DFT results

formula, space group, case, functional, remark, result
tetragonal Ca5Ag4Au, P4/mmm, -, r2SCAN, -, theoretical electronic band gap 0.00 eV
hexagonal Zr5CuSn3, P63/mcm, -, "r2SCAN, from the Fermi surface", -, mean plasma frequency 2.57 eV
triclinic ZnIn2Te2S2, P1, -, r2SCAN, signs depend on the cell's orientation, NLO coefficient d14 49.2 pm/V; NLO coefficient d23 -15.7 pm/V; NLO coefficient d33 -14.4 pm/V; NLO coefficient d16 8.09 pm/V; NLO coefficient d12 7.40 pm/V; NLO coefficient d32 -6.59 pm/V
KBa2ReN4, P21, -, r2SCAN, -, band gap pressure coefficient 3.7 meV/GPa; theoretical V(dE_g/dV) -0.18 eV; theoretical slope of the minimum direct gap vs. ln(V/V0) 0.33 eV; bulk modulus 49.8 GPa
triclinic MgZnGeO3, P-1, -, r2SCAN, -, volume 13.3 A^3/atom
tetragonal CaMnC, P42/nnm, "double counting: fixed, bands: r2scan, kelvin: 600", r2SCAN+DMFT at 600 K with a fixed double counting, -, relative change in resistivity for a tenfold reduction in the assumed scattering rate 4 %; paramagnetic-state power factor at 600 K from dynamical mean-field theory 0.1 μW/(cm K²); κe(600 K) from paramagnetic DMFT 5.4 W m-1 K-1
rhombohedral LuHCl, R-3m, -, r2SCAN+rVV10, -, light transmittance τv of a 10 nm layer 54 %; hyperbolic window width 0.30 eV; average interband ε₂ between 800 and 2500 nm 4.6
monoclinic K2Na3GaBr6, C2/m, -, r2SCAN+rVV10, -, electron band mass 1.00 m_e